DFT results

According to r2SCAN meta-GGA, cubic Ti3Ga (Pm-3n) has an E above hull of 12 meV atom⁻¹, a N(EF) of 1.15 per eV per atom, an unrenormalised electronic heat capacity coefficient of 10.80 mJ/(mol K²) and a volumetric mass density of 5.46 g/cm^3.
At the r²SCAN+rVV10 level, trigonal Ba3Cu2Zn2Sb4 (P-3m1) shows an E above hull of 28 meV atom⁻¹, an energy of cohesion of 3.42 eV per atom, a N(EF) of 0.03 per eV per atom, an unrenormalised electronic heat capacity coefficient of 0.7 mJ/(mol K²), a volumetric mass density of 6.10 g/cm^3 and a spin-orbit-corrected formation energy per atom of -0.739 eV per atom.
At the r2SCAN meta-GGA level, Sc4TiN4 (I4/m) shows an E above hull of 69 meV atom⁻¹, an energy of cohesion of 6.32 eV per atom, a N(EF) of 0.34 per eV per atom, an unrenormalised electronic heat capacity coefficient of 7.29 mJ/(mol K²) and a volumetric mass density of 4.26 g/cm^3.
At the r2SCAN meta-GGA level, orthorhombic TaNbMo2B4 (Amm2) shows an E above hull of 0.0 meV atom⁻¹, an energy of cohesion of 7.00 eV per atom, a N(EF) of 0.39 per eV per atom, an unrenormalised electronic heat capacity coefficient of 7.28 mJ/(mol K²), a volumetric mass density of 9.79 g/cm^3 and a spin-orbit-corrected formation energy per atom of -0.701 eV per atom.
At the r2SCAN meta-GGA level, tetragonal TaCuZn (I4mm) shows an E above hull of 75 meV atom⁻¹, an energy of cohesion of 4.47 eV per atom, a N(EF) of 0.47 per eV per atom, an unrenormalised electronic heat capacity coefficient of 3.30 mJ/(mol K²), a volumetric mass density of 11.99 g/cm^3 and a spin-orbit-corrected formation energy per atom of -0.024 eV per atom.
According to r²SCAN+rVV10, tetragonal K8CaPo6 (I-42m) has an E above hull of 8 meV atom⁻¹, an energy of cohesion of 2.72 eV per atom, a N(EF) of 0.35 per eV per atom, an unrenormalised electronic heat capacity coefficient of 12.4 mJ/(mol K²), a volumetric mass density of 4.52 g/cm^3 and a spin-orbit-corrected formation energy per atom of -1.029 eV per atom.
At the r2SCAN meta-GGA level, orthorhombic Co4Ni3 (Immm) shows an E above hull of 23 meV atom⁻¹, an energy of cohesion of 4.70 eV per atom, a N(EF) of 0.75 per eV per atom, an unrenormalised electronic heat capacity coefficient of 12.32 mJ/(mol K²) and a volumetric mass density of 9.18 g/cm^3.
According to r2SCAN meta-GGA, hexagonal BaLaNi4Si2 (P-6m2) has an E above hull of 29 meV atom⁻¹, an energy of cohesion of 4.78 eV per atom, a N(EF) of 0.65 per eV per atom, an unrenormalised electronic heat capacity coefficient of 12.24 mJ/(mol K²) and a volumetric mass density of 6.33 g/cm^3.
According to r2SCAN meta-GGA, RbV2TeO8 (P-3) has an E above hull of 66 meV atom⁻¹, an energy of cohesion of 4.96 eV per atom, a N(EF) of 0.34 per eV per atom, an unrenormalised electronic heat capacity coefficient of 9.7 mJ/(mol K²), a volumetric mass density of 3.76 g/cm^3 and a spin-orbit-corrected formation energy per atom of -2.029 eV per atom.
At the r²SCAN+rVV10 level, monoclinic HfNbTe4 (P2/m) shows an E above hull of 48 meV atom⁻¹, an energy of cohesion of 4.63 eV per atom, a N(EF) of 0.42 per eV per atom, an unrenormalised electronic heat capacity coefficient of 5.88 mJ/(mol K²), a volumetric mass density of 7.54 g/cm^3 and a spin-orbit-corrected formation energy per atom of -0.713 eV per atom.
According to r2SCAN meta-GGA, tetragonal ScAgAu (I4mm) has an E above hull of 0.0 meV atom⁻¹, an energy of cohesion of 4.06 eV per atom, a N(EF) of 0.35 per eV per atom, an unrenormalised electronic heat capacity coefficient of 2.49 mJ/(mol K²), a volumetric mass density of 10.52 g/cm^3 and a spin-orbit-corrected formation energy per atom of -0.631 eV per atom.
At the r2SCAN meta-GGA level, tetragonal VMoPt2 (P4/mmm) shows an E above hull of 58 meV atom⁻¹, an energy of cohesion of 5.87 eV per atom, a N(EF) of 0.68 per eV per atom, an unrenormalised electronic heat capacity coefficient of 6.44 mJ/(mol K²), a volumetric mass density of 15.16 g/cm^3 and a spin-orbit-corrected formation energy per atom of -0.452 eV per atom.